DFT results

formula & symmetry & system & functional & result \\
\hline
Cd$_{2}$MgTe$_{4}$Zn & #121 & light: lamp, lifetime: 1, gap: HSE06, bands: semilocal & a photovoltaic cell's simulation (drift-diffusion, with HSE06's gap and AMSET on r²SCAN's bands) & cell efficiency under the lamp 29.8 %; open-circuit voltage under the lamp 0.90 V; short-circuit current per watt under the lamp 420 mA/W; fill factor under the lamp 79 % \\
anti-Ruddlesden–Popper As$_{2}$Ca$_{4}$O & #139 & - & a photovoltaic cell's simulation (drift-diffusion, with HSE06's gap and AMSET on r²SCAN's bands) & cell efficiency under the lamp 11.54 %; fill factor under the lamp 80 %; short-circuit current per watt under the lamp 158 mA/W; open-circuit voltage under the lamp 0.92 V \\